Computed values

According to PET-OMat-S+D3(BJ) (machine-learned potential), Cd3Zn5S5Se3 [P3m1] has a formation energy per atom of -0.70 eV/atom.
At the DFT-r2SCAN level, Si(CN2)2 [Pn-3m] shows a formation energy per atom of -0.21 eV/atom.
According to DFT-r2SCAN, Pt₅GeAs [P4/mmm] has a formation energy per atom of -0.19 eV/atom.
According to WC, Al₄In₂P₃As₃ [P3m1] (remark: doubtful: it includes the strain energy of another functional's geometry) has a formation energy per atom of -0.40 eV/atom.
According to r²SCAN+U, KMn(HCO₂)₃ [C2/c] has a formation energy per atom of -1.33 eV/atom.
At the DFT-PBEsol level, Al4SiGe3P4 [Cm] shows a formation energy per atom of -0.32 eV/atom.
At the r²SCAN+U level, Sr2CoSi2O7 [P-421m] shows a formation energy per atom of -3.02 eV/atom.
At the r²SCAN+rVV10 level, PdSrSb₂ [Cmcm] shows a formation energy per atom of -0.81 eV/atom.